DFT results

We ran r2SCAN+rVV10 on Pd(001) on top of rock salt-structured SrO(001) and found that its metal–substrate distance is 2.51 Å.

When Zr5Pb3P in P63/mcm is calculated with r2SCAN, the interband part of Im ε(ω) at a photon energy of 3 eV is 14 and the interband part of Im ε(ω) at a photon energy of 5 eV is 13.

When Ni4Cu2Zn3 in C2/m is calculated with r2SCAN, the interband part of Im ε(ω) at a photon energy of 0.5 eV is 65, the interband part of Im ε(ω) at a photon energy of 0.75 eV is 39, the interband part of Im ε(ω) at a photon energy of 1 eV is 32, the interband part of Im ε(ω) at a photon energy of 1.25 eV is 24, the interband part of Im ε(ω) at a photon energy of 1.5 eV is 20 and the interband part of Im ε(ω) at a photon energy of 2 eV is 15.

When KNaSb2O4 in C2 is calculated with r2SCAN, the hull distance is 20 meV/atom, the cohesive energy (E_coh) is 3.92 eV per atom, the theoretical density is 4.21 g/cm^3 and the DFT+SOC formation energy is -1.613 eV per atom.

We ran r2SCAN+rVV10 on MoTeS in R3m (temperature: 300 K) and found that its median phonon mean free path for heat conduction is 110 nm, its median group velocity of heat-carrying phonons is 2.6 km s⁻¹ and its median lifetime of the phonons responsible for heat conduction is 35 ps.

When BaInSe2 in P2_1/c is calculated with r2SCAN+rVV10, the theoretical density is 5.07 g/cm^3.

When Ba2MnGaSe5 in Cmc2_1 is calculated with r2SCAN+rVV10, the zz component of the Mn electric-field-gradient tensor in its principal axis system is -1.95 ×10²¹ V/m², the asymmetry parameter η of the Mn EFG tensor is 0.61, the abs(CQ) for Mn is 15.5 MHz, the maximum manganese nuclear quadrupole resonance (NQR) frequency is 4.39 MHz, the zz component of the Ga electric-field-gradient tensor in its principal axis system is -4.34 ×10²¹ V/m² and the asymmetry parameter η of the Ga EFG tensor is 0.09.

We ran r2SCAN on RbGa3 in I-4m2 and found that its hull distance is 0.0 meV/atom, its cohesive energy (E_coh) is 2.54 eV per atom and its theoretical density is 4.96 g/cm^3.

We ran r2SCAN on HfAl4C4 in P-3m1 and found that its mean atomic volume is 12 Å3/atom.

When Ti3Fe5 in P4/mmm is calculated with r2SCAN, the ħω_p is 4.30 eV, the vF,rms is 3.50 ×10⁵ m/s, the ρ·λ is 9.98 ×10⁻¹⁶ Ω m², the lowest Drude plasma frequency is 4.18 eV, the largest principal plasma frequency is 4.36 eV and the product of bulk resistivity and mean free path (ρ0λ) along the optimal axis is 9.32 ×10⁻¹⁶ Ω m².

We ran r2SCAN on KMn(SeO4)2 in P-1 and found that its avg. on-site spring constant k of K is 31 N/m, its avg. on-site spring constant k of Mn is 306 N/m, its avg. on-site spring constant k of Se is 906 N/m and its avg. on-site spring constant k of O is 261 N/m.

We ran r2SCAN+rVV10 on RbPuH2Cl8 in P-1 and found that its calculated Eg (direct) is 1.14 eV and its calculated E_gap with SO coupling is 1.17 eV.

We ran r2SCAN+rVV10 on Pr7SiBr12 in R-3 and found that its E_f is -1.9 eV per atom.

We ran r2SCAN+U and HSE06 on La3MoO7 in Cmcm (remark: has imaginary modes) and found that its optical dielectric constant is 4.61, its refractive index n is 2.15, its linear birefringence is 0.017, its below-bandgap Fresnel reflectance is 0.133, its electronic polarisability is 21.6 Å³ per formula unit and its ωLO,max is 679 1/cm.

We ran r2SCAN on ScNi4Zn8 in I4/mmm and found that its interband part of Im ε(ω) at a photon energy of 3 eV is 16 and its interband part of Im ε(ω) at a photon energy of 5 eV is 6.3.

We ran r2SCAN on TaIr3In2 in P4/mmm and found that its abs(CQ) for In is 79.9 MHz and its maximum indium nuclear quadrupole resonance (NQR) frequency is 13.3 MHz.

We ran r2SCAN+rVV10 on P-42m AgIn5Se8(001) on P-4m2 AlInP2(100) [zincblende (110)] and found that its work per unit area to separate the interface into two free surfaces is 0.36 J/m^2, its minimum atom–atom distance between film and substrate is 2.43 Å and its interface dipole is 0.23 eV.

We ran r2SCAN on TiNi6Al in P4/mmm and found that its Curie temperature is 33 K, its T_ord (mean field) is 38 K, its Curie–Weiss temperature is 38 K and its bandwidth of the spin-wave dispersion is 230 meV.

When TiNb2Ga3 in Cmmm (fixed TiV2Ga3 cell) is calculated with MACE-MPA-0 (machine-learned potential), the Voigt–Reuss–Hill shear modulus is 84.91 GPa, the E_VRH is 227.9 GPa, the polycrystalline Poisson's ratio ν (Hill average) is 0.342, the longitudinal sound speed in the polycrystalline material is 6.496 km s⁻¹, the transverse acoustic velocity vT in polycrystalline form is 3.182 km s⁻¹ and the θD from elastic constants is 435.2 K.

We ran full matrix elements in PBEsol, on HSE06's bands on 1T-PtS2 in P-3m1 and found that its electron mobility calculated with full electron–phonon matrix elements is 390 cm2/V·s.

When Mn2Co2RhPtAl2 in P-4m2 is calculated with r2SCAN, the ħω_p is 3.90 eV, the vF,rms is 4.98 ×10⁵ m/s, the ρ·λ is 17.4 ×10⁻¹⁶ Ω m², the lowest Drude plasma frequency is 3.84 eV, the largest principal plasma frequency is 4.01 eV and the product of bulk resistivity and mean free path (ρ0λ) along the optimal axis is 16.7 ×10⁻¹⁶ Ω m².

We ran HSE06 on W3Te4Se2 in C2/c and found that its calculated band-gap energy is 1.5 eV.

We ran PBEsol on MnPd2In in Fm-3m (-1.5% biaxial strain in the (001) plane) and found that its density of states within about 0.2 eV of the Fermi energy is 0.488 states/eV per atom, its mean Fermi speed is 6.765 10⁵ m/s, its spin polarization near the Fermi level is -23.66 %, its highest spin moment of any atom is 3.959 μB, its total energy per atom referenced to zero strain is 0.576 meV/atom and its mean in-plane stress σ∥ (positive = tensile) is -0.139 GPa. Measurements on unstrained MnPd2In (cubic, Fm-3m) find an ordered moment of 4.3 μB (for Mn, 4.2 K).

We ran r2SCAN on HfZr6Zn2 in P-1 and found that its mean atomic volume is 21 Å3/atom.

We ran HSE06 on GeSi2 in P-3m1 (at 0.5 gigapascals) and found that its calculated band-gap energy is 1.1 eV.

We ran r2SCAN+rVV10 on Y4SbPTe2 in P2/m and found that its bare conduction-electron plasma energy Ep is 3.57 eV, its smallest eigenvalue of the unscreened plasma frequency tensor is 3.07 eV, its energy of the lowest-lying plasmon is 1.44 eV, its transparency bandwidth above the plasmon resonance is 0.00 eV, its solar-weighted absorptance of an optically thick sample is 63 % and its visible light transmission (VLT) through a 10 nm film is 53 %.

When CaLa2Pd2 in P4/mbm is calculated with r2SCAN, the interband part of Im ε(ω) at a photon energy of 0.5 eV is 59, the interband part of Im ε(ω) at a photon energy of 0.75 eV is 45, the interband part of Im ε(ω) at a photon energy of 1 eV is 39, the interband part of Im ε(ω) at a photon energy of 1.25 eV is 27, the interband part of Im ε(ω) at a photon energy of 1.5 eV is 18 and the interband part of Im ε(ω) at a photon energy of 2 eV is 15.

We ran r2SCAN on reidite (ZrSiO4) and found that its theoretical density is 5.15 g/cm^3, its energy relative to competing phases is 69 meV/atom and its cohesive energy (E_coh) is 6.97 eV per atom. Experiment gives ZrSiO4 (I41/a) a density of 5.19 g/cm³ (scheelite type).

We ran r2SCAN+rVV10 on BaAs2 in Pc and found that its shear modulus μ is 21 GPa and its elastic modulus is 53 GPa.

We ran r2SCAN on BaAg4O3 in P-6c2 and found that its E_f is -0.8 eV per atom.

When Nd2Co2Ga in Immm is calculated with r2SCAN (remark: 4f moments left out), the maximum on-site magnetic moment is 1.55 μB, the saturation magnetization is 0.28 T, the absolute value of the spin polarization at EF is 8 % and the energy of the lowest non-ferromagnetic order relative to the ferromagnetic state is 28 meV per magnetic atom.

When La3NiBi in Pnma is calculated with r2SCAN+rVV10, the occupation n_6s per Bi atom is 1.6, the occupied Bi 6s band centre relative to EF is -10.97 eV, the occupation n_6p per Bi atom is 3.7 and the occupied Bi 6p band centre relative to EF is -2.54 eV.